Computed values

Task: estimate the r²SCAN result for tetragonal ordered Hf<sub>0.2</sub>Zr<sub>0.8</sub>N (I4/m, tetragonal).
Answer: imaginary part of the interband dielectric function at 0.5 eV 45, imaginary part of the interband dielectric function at 0.75 eV 11, imaginary part of the interband dielectric function at 1 eV 4.3, imaginary part of the interband dielectric function at 1.25 eV 2.1, imaginary part of the interband dielectric function at 1.5 eV 1.3 and imaginary part of the interband dielectric function at 2 eV 0.71

Q: What does GGA-PBEsol give for the (010) face of monoclinic ordered Rb<sub>0.5</sub>K<sub>0.5</sub>N<sub>2</sub> (C2/m, monoclinic) (slab thickness = 4.4 Å)?
A: The surface energy is 0.27 J/m2.

Task: estimate the HSE result for the Nb<sub>Zr</sub> defect in tetragonal Zr<sub>2</sub>PtGa<sub>2</sub> (P4/mbm, tetragonal) (site fraction 1/12).
Answer: near-Fermi-level density of states (DOS, window half-width ≈ 0.4 eV) 0.265 states/eV per atom

Task: estimate the r²SCAN result for Sc4ZrIn5 (P4/mmm).
Answer: average QTAIM atomic volume of Sc 13.8 Å^3, average QTAIM atomic volume of Zr 18.7 Å^3 and average QTAIM atomic volume of In 29.5 Å^3